{"formula": "Cs2CeHoSe4", "sg": "P-3m1", "xc": "HSE06", "remark": "4f levels left out", "calculated bandgap energy [eV]": 2.68}
{"formula": "Ag3ZnGaAl", "sg": "P21/m", "xc": "r²SCAN", "ε″ (interband, 3 eV)": 9.1, "ε″ (interband, 5 eV)": 3.2}
{"formula": "Ag2AuPSe4", "sg": "I-4", "xc": "r2SCAN+rVV10", "calculated minimum vertical gap between the valence and conduction bands [eV]": 0.24, "calculated E_g (with SOC) [eV]": 0.19}
{"formula": "ordered SnTe0.25Se0.5S0.25", "sg": "P2/m", "case": "holes", "xc": "r2SCAN + SOC", "remark": "The undoped crystal's own electrons and holes change the coefficient by 10 μV/K or more up to 10¹⁹ per cm³ at 300 K, up to 10²⁰ at 600 K and up to 10²⁰ at 900 K, and the second set's often at heavier doping and lower temperature too. Those values, of which some even have their sign reversed, hang on the overlap, and on giving electrons and holes the same relaxation time. r2SCAN can close a real gap. HSE06 gives these bands no gap", "max. power factor/τ (T = 300 K) [×10¹⁰ W/(m K² s)]": 32, "max. power factor/τ (T = 600 K) [×10¹⁰ W/(m K² s)]": 87, "max. power factor/τ (T = 900 K) [×10¹⁰ W/(m K² s)]": 130}